First-principles data

yttrium gallium garnet (Y3Ga5O12) was studied in DFT (r2SCAN), where its rms displacement along one axis at 298 K (Y) equals 0.063 Å, its rms displacement along one axis at 298 K (Ga) equals 0.061 Å and its rms displacement along one axis at 298 K (O) equals 0.071 Å.

Within r2SCAN with HSE06 band edges, O at the N position (O_{N}) in Mg4P6N12S [I-43m] is found to have an emission width at 300 K (hole capture at charge -1) of 0.76 eV.

Within r2SCAN+SOC, p-type conduction in LiOH·H2O [C2/m] is found to have a highest power factor over relaxation time (300 K) of 23 ×10¹⁰ W/(m K² s), a highest power factor over relaxation time (600 K) of 35 ×10¹⁰ W/(m K² s) and a highest power factor over relaxation time (900 K) of 37 ×10¹⁰ W/(m K² s).

Within DFT (r2SCAN), CuMoO4-III is found to have an electron density of states mass of 5.5 m_e, an effective density of conduction states at 300 K of 3.3e+20 per cm³, a distance to the next conduction band of its spin of 0.03 eV, a hole mass of 4.2 m_e, a hole density of states mass of 5.5 m_e and an effective density of valence states at 300 K of 3.3e+20 per cm³.

Within DFT (r2SCAN), B2AsP [I-42d] is found to have a rms displacement at 298 K (B, c) of 0.062 Å, a rms displacement at 298 K (B, perpendicular to c) of 0.062 Å, a rms displacement at 298 K (As, c) of 0.052 Å, a rms displacement at 298 K (As, perpendicular to c) of 0.052 Å, a rms displacement at 298 K (P, c) of 0.053 Å and a rms displacement at 298 K (P, perpendicular to c) of 0.053 Å.

F on O's site next to Sn on Zn's site in wurtzite ZnO [P63mc] was studied in hybrid DFT (HSE06), where its binding energy (positive if they attract) (Fermi level at the valence band's top) equals -1.19 eV, its binding energy (positive if they attract) (Fermi level at mid-gap) equals -1.19 eV, its binding energy (positive if they attract) (Fermi level at the conduction band's bottom) equals 0.80 eV and its binding energy (positive if they attract) (between neutral defects) equals 0.80 eV.

MnTe3 [P21/m] was studied in r2SCAN+SOC, where its net magnetic moment equals 0.66 μB per atom.

Within DFT (r2SCAN), the (102) surface of Cu2SCl [I-42d] is found to have a work function of 5.77 eV.